Simulation summary

[PET-OMat-S (machine-learned potential)] V2WC3 (P-62c): unit-cell volume = 115.9 Å³, number of formula units Z = 2
[MACE-MPA-0+D3(BJ) (machine-learned potential)] Ba2LaNbO6 (R-3): volume of the unit cell (hexagonal axes, 30 atoms) = 491.2 Å³, volume per atom = 16.37 Å³
[DFT (PBEsol)] Pd3Pt3Ge8 (P2/m): cell volume = 242.3 Å³, number of formula units Z = 1
[DFT-LDA] trigonal Co2Al3 (P-3m1): unit-cell volume = 64.87 Å³, number of formula units Z = 1
[r2SCAN meta-GGA] NaScRhH6 (F-43m): volume of the conventional unit cell = 311.4 Å³, number of formula units Z = 4, volume per atom = 8.650 Å³
[r2SCAN meta-GGA] monoclinic Hf15Ti47CuSi (Pm): unit cell volume (Z = 1) = 1173 Å³
[r2SCAN meta-GGA] rhombohedral Ta5C4N (R3m): cell volume (hexagonal axes) = 332.4 Å³, number of formula units Z = 3
[PBE+D3(BJ)] orthorhombic Cs2CdClF3 (Immm): unit cell volume (14 atoms) = 349.9 Å³
[r2SCAN+D4] monoclinic P4O8 (C2/c): volume of the unit cell (48 atoms) = 643.7 Å³
[r2SCAN meta-GGA] rhombohedral InB4P5 (R3m): volume of the unit cell (hexagonal axes, Z = 3) = 430.1 Å³
[r2SCAN+U] monoclinic AlV3O6F2 (Cm): unit cell volume = 271.9 Å³, number of formula units Z = 2
[DFT (PBEsol)] rhombohedral CsSbCl6 (R-3): cell volume V (hexagonal axes, Z = 3) = 723.7 Å³